First-principles data

According to HSE06 hybrid DFT, Ba2Nb3WO12 (R-3m, #166) has a calculated band gap of 1.3 eV.

As measured, Sc2O3 (Ia-3) has an electronic permittivity of 4 (square of refractive index). At the r2SCAN meta-GGA level, Gd2S3-type scandium(III) oxide shows a centre wavenumber of the strongest Raman band of 421 cm⁻¹, a Raman peak area percent (strongest line) of 22, a scattering efficiency of the strongest Raman-active phonon of 120 ×10⁻⁹ per cm per sr, a total Raman scattering efficiency of 550 ×10⁻⁹ per cm per sr and a directionally averaged high-frequency permittivity of 5.15.

At the r2SCAN meta-GGA level, Np2Mo3Si4 (P21/c) shows a modulus of rigidity of 93.6 GPa, a Young's modulus of elasticity of 234 GPa, a transverse contraction ratio of 0.25, a mass density of 9.49 g/cc, a bulk modulus of 157 GPa and a universal anisotropy index A^U of 0.06.

According to r²SCAN+U, CuMn2(PO4)2 (P-1, #2) has a single-crystal elastic constant C11 of 152 GPa, a single-crystal elastic constant C12 of 69.6 GPa, a single-crystal elastic constant C13 of 66.3 GPa, a single-crystal elastic constant C22 of 125 GPa, a single-crystal elastic constant C23 of 67.5 GPa and a single-crystal elastic constant C33 of 155 GPa.

At the r2SCAN meta-GGA level, Y3ScGa2 (Ibam, #72) shows a modulus of rigidity of 36.4 GPa, a Young's modulus of elasticity of 90.9 GPa, a transverse contraction ratio of 0.25, a mass density of 4.91 g/cc, a bulk modulus of 59.8 GPa and a universal anisotropy index A^U of 0.46.

According to r²SCAN+rVV10 with HSE06 band edges, As on Ge's site in beta-GeS2 (P21/c) (site 4e at 0.34 0.5 0.7) has a charge-state transition level (1+/0) referenced to the VBM of 1.62 eV, a charge-state transition level (1+/0) under the CBM of 1.85 eV, a charge-state transition level (0/1-) referenced to the VBM of 2.16 eV and a charge-state transition level (0/1-) under the CBM of 1.31 eV.

According to r²SCAN+rVV10, Y6AuBi2 (P-62m, #189) has a zz component of the Bi electric-field-gradient tensor in its principal axis system of -4.05 ×10²¹ V/m², a η of the EFG at Bi of 0.00, a Bi NQCC (absolute value) of 41.3 MHz and a position of the highest-frequency peak in the bismuth NQR spectrum of 6.89 MHz.

At the r²SCAN+rVV10 with HSE06 band edges level, LiBr (100) on a ThOS (001) substrate shows an Ev(film) - Ev(substrate) of -1.09 eV and an Ec(film) - Ec(substrate) of 3.20 eV.